Within r2SCAN, γ′-Co₄N (for T = 300 K) is found to have a median mean free path of heat carriers of 10 nm, a median group velocity of heat-carrying phonons of 3.0 km s⁻¹ and a median lifetime of the phonons responsible for heat conduction of 4.1 ps. RhAgNiAl₅ (P3m1) (pressurized to 4 GPa) was studied in HSE12s, where its computed electronic band gap equals 0.00 eV. Within LDA, K₂MnCl₄Br₂ (I4/mmm) (under biaxial strain of +2.4% in the (001) plane) is found to have a softest optical mode frequency at q = 0 (negative if unstable) of -26.43 1/cm. Within r2SCAN, MgHfO₃ (R3c) is found to have a frequency of the strongest Raman-active phonon of 287 1/cm, a % of total integrated Raman intensity in the dominant peak of 15, a scattering efficiency of the most intense Raman band of 28 ×10⁻⁹ per cm per sr, a Raman scattering efficiency integrated over the whole spectrum of 190 ×10⁻⁹ per cm per sr and an average high-frequency dielectric constant ε∞ of 3.84. Co₂GaF₇ (P2₁2₁2) was studied in r²SCAN+U, where its largest local moment equals 2.64 μB, its net magnetization equals 0.00 T and its FM stabilisation energy against the most favourable competing order equals -11 meV per magnetic atom. amorphous Ge₀.₄₃Sb₀.₀₆Te₀.₂₃S₀.₂₈ was studied in r²SCAN with HSE06's shift (remark: a learned potential made the glass; this method failed a lab check: Tauc gap, between like materials), where its computed Tauc band gap equals 0.672 eV. Within r2SCAN, ScZr2Co (Pnma) is found to have a worst-axis resistivity scaling figure of merit ρ0 × λ of 34.4 ×10⁻¹⁶ Ω m². Within HSE06, C₁₀H₆Br₄Cl₂HgN₂ (P4̄b2) is found to have a computed electronic band gap of 4.18 eV. Fe₃NiIr₄ (I4/mmm) was studied in r2SCAN, where its size of the spin moment per nickel atom with spin-orbit interaction included equals 0.85 μB. Within r2SCAN, Ca₃C₃Se (P6̄m2) is found to have a shortest C–C distance of 1.33 angstrom, a nearest-neighbour Ca–C distance of 2.35 angstrom and a nearest-neighbour Ca–Se distance of 2.96 angstrom. (C₆H₄O₂)(C₆I₂F₄) (P1̄) was studied in r²SCAN+rVV10, where its energy above hull (E_hull) equals 394 meV per atom, its E_coh equals 5.09 eV atom⁻¹, its crystallographic density Dx equals 2.64 g/cm3 and its ΔEf with SOC equals -0.337 eV atom⁻¹. NaZn₂(SO₃)₂(OH)·H₂O (P1̄) was studied in r²SCAN+rVV10, where its modulus of rigidity equals 23.8 GPa, its tensile modulus equals 62.1 GPa, its Poisson's ratio equals 0.31, its crystallographic density Dx equals 3.34 g/cm3, its bulk modulus B equals 47.6 GPa and its Ranganathan–Ostoja-Starzewski anisotropy index equals 1.2. CaLa₄Ag₅ (P4/mmm) was studied in r2SCAN, where its worst-axis resistivity scaling figure of merit ρ0 × λ equals 20.5 ×10⁻¹⁶ Ω m². Co₂Ni₅Pd (Pbam) was studied in r2SCAN, where its unscreened plasma frequency equals 5.98 eV, its root-mean-square Fermi velocity equals 3.44 ×10⁵ m/s, its figure of merit ρ0λ equals 6.99 ×10⁻¹⁶ Ω m², its minimum plasma energy ħω_p equals 5.75 eV, its largest intraband plasma frequency equals 6.14 eV and its resistivity × MFP along the best axis equals 6.54 ×10⁻¹⁶ Ω m². SrW₅Si₃ (Pmma) was studied in r2SCAN, where its volume equals 17.8 Å^3/atom. Within r2SCAN, EuCu₂ (Imma) is found to have a modulus of rigidity of 26.2 GPa, a tensile modulus of 68.8 GPa, a Poisson's ratio of 0.31, a crystallographic density Dx of 8.10 g/cm3, a bulk modulus B of 59.5 GPa and a Ranganathan–Ostoja-Starzewski anisotropy index of 0.29.